HfTiO4 (Pmn21) was studied in DFT-PBEsol, where its volume of the conventional unit cell equals 223.5 Å³, its number of atoms in the cell equals 12 and its volume per atom equals 18.63 Å³.
Within PBEsol, at 300 K with vibrations, on the crystal relaxed again in that, rock-salt EuSe is found to have a unit-cell volume (8 atoms) of 216.2 Å³.
Hf3Zr3SiC2N3 (Cm) was studied in DFT-PBEsol, where its cell volume V (Z = 2) equals 313.6 Å³.
trigonal Ir1 La1 O6 Y1 (#163) was studied in DFT-r2SCAN, where its unit-cell volume (Z = 2) equals 265.1 Å³ and its volume per atom equals 14.73 Å³.
Within DFT-r2SCAN, chalcopyrite CdGeAs2 is found to have a conventional cell volume of 404.9 Å³ and a number of formula units Z of 4.
triclinic Au1 Br3 (#2) was studied in vdW-DF3-opt1, where its unit cell volume (Z = 2) equals 235.9 Å³ and its volume per atom equals 29.49 Å³.
Within DFT-r2SCAN, RaNi2As2 (I4/mmm) is found to have a unit cell volume (Z = 2) of 210.5 Å³ and a volume per atom of 21.05 Å³.
PbHgZn2S4 (R3m) was studied in MACE-MPA-0 (machine-learned potential), where its unit cell volume (hexagonal axes) equals 602.4 Å³ and its number of formula units Z equals 3.
tetragonal Fe2 S4 Sn1 (#79) was studied in DFT-r2SCAN, where its unit cell volume equals 318.2 Å³ and its number of atoms in the cell equals 14.
Within r²SCAN+rVV10, hexagonal As1 Ba1 (#189) is found to have a cell volume (12 atoms) of 429.0 Å³.
AgIn2GaF6 (P-3m1) was studied in DFT-PBEsol, where its volume of the unit cell (10 atoms) equals 185.3 Å³.
Within PET-OMAD-S+D3(BJ) (machine-learned potential), tetragonal Ga4 In1 N5 (#119) is found to have a unit cell volume (20 atoms) of 238.5 Å³.